Calculated properties

## GaBAs2 (R3m), +2.4% biaxial (0001) strain at constant perpendicular cell length
r2SCAN results
calculated band gap: 0.39 eV

## ThRuSi (P4/nmm)
r2SCAN results
magnetic moment: 0.07 μB per atom